Calculated properties

r²SCAN run on Ba3Ca2Mg2Au4 intermetallic in P-3m1 finished: visible light transmission (VLT) through a 10 nm film = 44 %, width of the hyperbolic frequency range = 0.00 eV, mean imaginary part of the interband dielectric function from 800 to 2500 nm = 36
r2SCAN+rVV10 run on cesium silver chloride CsAgCl3 in I4/mmm finished: visible light transmission (VLT) through a 10 nm film = 87 %, width of the hyperbolic frequency range = 0.00 eV, mean imaginary part of the interband dielectric function from 800 to 2500 nm = 11
r2SCAN+rVV10 run on calcium lanthanum oxide CaLa2O2 in I4/mmm finished: visible light transmission (VLT) through a 10 nm film = 76 %, width of the hyperbolic frequency range = 0.00 eV, mean imaginary part of the interband dielectric function from 800 to 2500 nm = 12
r²SCAN run on scandium tantalum nitride Sc4TaN5 in Immm finished: visible light transmission (VLT) through a 10 nm film = 80 %, width of the hyperbolic frequency range = 0.40 eV, mean imaginary part of the interband dielectric function from 800 to 2500 nm = 16
r²SCAN run on Ca4AgZn3 intermetallic in Pmm2 finished: visible light transmission (VLT) through a 10 nm film = 47 %, width of the hyperbolic frequency range = 0.00 eV, mean imaginary part of the interband dielectric function from 800 to 2500 nm = 30
r²SCAN run on yttrium scandium sulfide Y4ScS7 in Cm finished: visible light transmission (VLT) through a 10 nm film = 88 %, width of the hyperbolic frequency range = 0.64 eV, mean imaginary part of the interband dielectric function from 800 to 2500 nm = 3.4
r²SCAN run on Li5Si2As4 in C2/m finished: visible light transmission (VLT) through a 10 nm film = 66 %, width of the hyperbolic frequency range = 1.25 eV, mean imaginary part of the interband dielectric function from 800 to 2500 nm = 0.56
r²SCAN run on Sr3Ge2N2 in P21/m finished: visible light transmission (VLT) through a 10 nm film = 51 %, width of the hyperbolic frequency range = 0.80 eV, mean imaginary part of the interband dielectric function from 800 to 2500 nm = 1.0